- Ta4Cu3 [P6/mmm, no. 191]: DFT (r2SCAN) volume of the unit cell (Z = 1) 106.0 Å³
- InGaAs2 [Aem2, no. 39]: revPBE volume of the conventional unit cell 890.7 Å³, number of formula units Z 8
- O1-nickel dioxide: DFT (LDA) cell volume V (3 atoms) 26.95 Å³, volume per atom 8.983 Å³
- Cs2AgVS4 [Fddd, no. 70]: r²SCAN+rVV10 conventional cell volume 1906 Å³, number of formula units Z 8
- SrLaZrTaO4N2 [Pc, no. 7]: hybrid DFT (HSE06) unit cell volume (20 atoms) 269.8 Å³
- Li4OCl2 [I4/mmm, no. 139]: MACE-MPA-0 (machine-learned potential) cell volume (Z = 2) 193.7 Å³, volume per atom 13.84 Å³
- CdCuAl4O8 [F-43m, no. 216]: MACE-MPA-0 (machine-learned potential) cell volume (56 atoms) 578.6 Å³
- lonsdaleite (carbon): DFT (LDA) conventional cell volume (4 atoms) 22.56 Å³
- YTi4Cu3O12 [Im-3]: CHGNet 0.3.0 (machine-learned potential) unit cell volume (Z = 2) 417.8 Å³, volume per atom 10.45 Å³
- Tl2Pb3HfSe6 [C2/m, no. 12]: r²SCAN+rVV10 unit cell volume 685.0 Å³, number of formula units Z 2
- YZr2Zn9 [R-3m, no. 166]: DFT (PBEsol) cell volume V (hexagonal axes) 581.3 Å³, number of atoms in the cell 36
- Li4GaF7 [F-43m, no. 216]: DFT (r2SCAN) unit cell volume 552.0 Å³, number of formula units Z 4, volume per atom 11.50 Å³
- TiRu2MoN4 [P3m1, no. 156]: MACE-MPA-0 (machine-learned potential) unit cell volume (8 atoms) 77.56 Å³
- Pd8Ag5Au [C2/m, no. 12]: DFT (PBEsol) cell volume V 430.8 Å³, number of atoms in the cell 28
- Na2Ca2Bi3 [I213]: DFT (r2SCAN) cell volume V 898.8 Å³, number of formula units Z 4
- wurtzite cadmium telluride: DFT (PBE) volume of the conventional unit cell (4 atoms) 145.1 Å³